First-principles data

α-cristobalite SiO2 in P41212 / r²SCAN / unit cell volume (12 atoms): 172.1 Å³ / volume per atom: 14.34 Å³
Sb4Se4I3Cl in Cm / HSE06+D3(BJ) / unit cell volume (24 atoms): 720.7 Å³
Ni3InSn2 in P6/mmm / PBEsol / unit cell volume: 100.7 Å³ / number of atoms in the cell: 6 / volume per atom: 16.79 Å³
Sc2AlSi2 in Immm / r²SCAN / unit cell volume: 174.9 Å³ / number of atoms in the cell: 10 / volume per atom: 17.49 Å³
Ba5Sr6Ca in Immm / r²SCAN / unit cell volume: 1429 Å³ / number of formula units Z: 2
Hf2SSe3 in P-3m1 / PBE+D3(BJ) / unit cell volume: 282.6 Å³ / number of formula units Z: 2 / volume per atom: 23.55 Å³
Hf3TiC2O2 in P-3m1 / PBEsol / unit cell volume: 185.4 Å³ / number of formula units Z: 2
Cd2HgZnTe4 in P-4m2 / PET-MAD-S 1.6 (machine-learned potential) / unit cell volume: 268.0 Å³ / number of atoms in the cell: 8
ZnGa2SiO6 in P4/nmm / r²SCAN / unit cell volume (Z = 2): 257.2 Å³ / volume per atom: 12.86 Å³
In5AlN3Sb3 in Pm / PET-OMAD-S (machine-learned potential) / unit cell volume (Z = 1): 276.8 Å³
CdTl2SiSe4 in I-42m / HSE06 / unit cell volume: 446.5 Å³ / number of atoms in the cell: 16
Zr6Pt16Si7 in Fm-3m / r²SCAN / unit cell volume (Z = 4): 1828 Å³